trigonal Nb$_{3}$CO$_{2}$ (P$\bar{3}$m1)
functional: PBEsol
unit cell volume: 131.4 Å³
number of atoms in the cell: 12
volume per atom: 10.95 Å³

rhombohedral CuCo$_{3}$W$_{2}$ (R$\bar{3}$m)
functional: HSE12
unit cell volume (hexagonal axes): 229.0 Å³
number of formula units Z: 3
volume per atom: 12.72 Å³

monoclinic InBiS$_{2}$ (P2$_{1}$/m)
functional: optB86b-vdW
unit cell volume (Z = 2): 209.7 Å³

Th2GeO2 (I4/mmm)
functional: r2SCAN
unit cell volume: 192.8 Å³
number of atoms in the cell: 10

monoclinic FeMg$_{2}$SbO$_{6}$ (P2$_{1}$/m)
functional: r²SCAN+U
unit cell volume (20 atoms): 207.0 Å³

tetragonal InZrSe (P4/nmm)
functional: SevenNet-0 (machine-learned potential)
unit cell volume (6 atoms): 133.3 Å³

tetragonal IrTi$_{2}$Si$_{2}$ (P4/mbm)
functional: PET-OMat-S (machine-learned potential)
unit cell volume (10 atoms): 147.7 Å³
volume per atom: 14.77 Å³

tetragonal RuSnF$_{8}$ (P4/mmm)
functional: r2SCAN
unit cell volume: 130.5 Å³
number of atoms in the cell: 10

orthorhombic Zn$_{5}$Sr$_{2}$Ge (Cmcm)
functional: r2SCAN
unit cell volume: 677.8 Å³
number of atoms in the cell: 32

cubic ZnCuAs (F$\bar{4}$3m)
functional: r2SCAN
unit cell volume: 191.2 Å³
number of formula units Z: 4

cubic Ti$_{3}$O$_{4}$ (Pm$\bar{3}$m)
functional: r²SCAN+rVV10
unit cell volume (Z = 1): 69.37 Å³

monoclinic tungsten diphosphide (C2/m)
functional: PBEsol
unit cell volume (Z = 4): 173.0 Å³